Calculated properties

formula; space group; system; method; remark; result
MnCoB2; Pmc21; -; r²SCAN; -; "plasma frequency ω_p 3.05 eV; root-mean-square Fermi velocity 2.68 ×10⁵ m/s; ρ·λ 15.5 ×10⁻¹⁶ Ω m²; smallest principal plasma frequency 2.76 eV; maximum plasma energy ħω_p 3.36 eV; product of resistivity and electron mean free path along the most favourable axis 12.7 ×10⁻¹⁶ Ω m²"
MgTi2Mo; P4/mmm; -; r²SCAN; -; "absorptive part of the interband relative permittivity at 0.5 eV 67; absorptive part of the interband relative permittivity at 0.75 eV 21; absorptive part of the interband relative permittivity at 1 eV 27; absorptive part of the interband relative permittivity at 1.25 eV 40; absorptive part of the interband relative permittivity at 1.5 eV 32; absorptive part of the interband relative permittivity at 2 eV 22"
AgAl5Se8; P-42m; at 300 K; r²SCAN+rVV10; -; "heat-carrier mean free path (median) 23 nm; median group velocity v_g of the heat carriers 1.7 km s⁻¹; median heat-carrier lifetime 12 ps"
triclinic La5ThW2O13Cl5; P-1; -; r²SCAN+rVV10; -; formation enthalpy -3.30 eV/atom
orthorhombic Ca3RhSi3; Cmcm; -; r²SCAN; -; "4d orbital population per Rh atom (occupied states) 8.6; normalized first moment of the occupied Rh 4d projected density of states about E_F -2.42 eV; 3p orbital population per Si atom (occupied states) 3.5; normalized first moment of the occupied Si 3p projected density of states about E_F -2.49 eV"
scheelite-type erbium vanadate; -; at T = 300 K; r²SCAN; -; "heat-carrier mean free path (median) 35 nm; median group velocity v_g of the heat carriers 3.0 km s⁻¹; median heat-carrier lifetime 9.8 ps"
antiperovskite Cu4N; -; -; DFT-LDA; -; formation enthalpy 0.20 eV/atom
trigonal La3Al2CrO9; P-3m1; -; r²SCAN+U; -; maximum local spin magnetic moment μ_spin within a sphere 2.34 μ_B
triclinic C18H5F5; P-1; -; r²SCAN+rVV10 shifted to the HSE06 gap; -; "calculated absorption threshold measured from the band-gap energy 0.01 eV; photon energy hν at the 10 per micron onset of direct absorption 2.90 eV; direct absorption coefficient at 589 nm 0.00 per μm"
Hf4CoRu3; Pmmm; -; r²SCAN; -; "plasma frequency ω_p 4.25 eV; root-mean-square Fermi velocity 5.67 ×10⁵ m/s; ρ·λ 16.5 ×10⁻¹⁶ Ω m²; smallest principal plasma frequency 3.98 eV; maximum plasma energy ħω_p 4.43 eV; product of resistivity and electron mean free path along the most favourable axis 14.8 ×10⁻¹⁶ Ω m²"
monoclinic CuPd3O8; C2/m; -; r²SCAN+rVV10 shifted to the HSE06 gap; -; "calculated absorption threshold measured from the band-gap energy 0.18 eV; photon energy hν at the 10 per micron onset of direct absorption 1.25 eV; direct absorption coefficient at 589 nm 20 per μm; theoretical maximum power conversion efficiency of a 0.5 μm thick solar cell from direct absorption 24.9 %"
GaAlN2; Pmc21; -; r²SCAN; -; "stiffness coefficient c11 386 GPa; stiffness coefficient c12 135 GPa; stiffness coefficient c13 98.3 GPa; stiffness coefficient c22 381 GPa; stiffness coefficient c23 99.4 GPa; stiffness coefficient c33 404 GPa"
LuVPO; Pmma; +2% biaxial strain in the (100) plane, other dimensions held; r²SCAN; -; magnetization M 0.00 μ_B/atom
double perovskite Ba2CaIrO6; -; -; r²SCAN; -; "stiffness coefficient c11 245 GPa; stiffness coefficient c12 60.2 GPa; stiffness coefficient c44 54.2 GPa"
C2H8Co2O8P2; P21/c; -; r²SCAN+rVV10 shifted to the HSE06 gap; -; "photon energy hν at the 1 per micron onset of direct absorption 4.92 eV; calculated absorption threshold measured from the band-gap energy 0.20 eV; photon energy hν at the 10 per micron onset of direct absorption 5.86 eV; direct absorption coefficient at 589 nm 0.00 per μm; theoretical maximum power conversion efficiency of a 0.5 μm thick solar cell from direct absorption 0.0 %"
orthorhombic YF3(010)/orthorhombic Ba5Sb4(201) interface; -; -; r²SCAN+rVV10 with HSE06 band edges; -; "valence band offset ΔE_v (positive if lower in Ba5Sb4) -6.94 eV; conduction band offset ΔE_c (positive if lower in Ba5Sb4) 2.66 eV"
orthorhombic Nb2Pt3; Immm; -; SCAN+rVV10; doubtful: it includes the strain energy of another functional's geometry; formation enthalpy -0.86 eV/atom
rhombohedral Ti2PSe2; R-3m; -; r²SCAN+rVV10; -; formation enthalpy -1.30 eV/atom
4H-carborundum; -; Ru_i defect; r²SCAN with HSE06 band edges; -; "ZPL for capture of a valence-band hole (initial charge state +1) 2.20 eV; E_rel (h⁺ capture at q = +1) 0.27 eV; average vibrational quantum for hole capture by a center of charge +1 93 meV; Huang–Rhys factor S (lower bound, hole capture, q = +1) 3.0; classical energy barrier for hole capture by multiphonon emission at charge +1 3.38 eV; luminescence peak if a centre of charge +1 captures a hole radiatively 1.92 eV"
tetragonal NaAg5Br8; I-4; -; r²SCAN+rVV10; -; "EFG tensor eigenvalue V_zz for Na 1.06 ×10²¹ V/m²; EFG asymmetry (Na) 0.00; magnitude of e²qQ/h at the Na site 2.68 MHz; highest nuclear quadrupole resonance frequency of sodium 1.34 MHz"
trigonal AgPd3Hf4Ti8S24; P-31m; -; r²SCAN; -; "modulus of rigidity (G) 28 GPa; modulus of elasticity 74 GPa"
cubic CaYZnAl; F-43m; -; r²SCAN; -; "small-sphere absorption in water over the 400–700 nm range 15 μm²/μm³; small-sphere absorption in water over the 700–1350 nm range 8.5 μm²/μm³"
orthorhombic Lu2ScInGaN5; Imm2; -; HSE; doubtful: the cell and its end members may not have kept one structure; enthalpy of mixing ΔH_mix from the Imm2 end members Sc3InGaN5 and Lu3InGaN5 12.21 meV per atom
RbPaV2O7; P4/mmm; -; HSE; -; maximum absolute local magnetic moment on V (atomic-sphere integration) 0.69 μ_B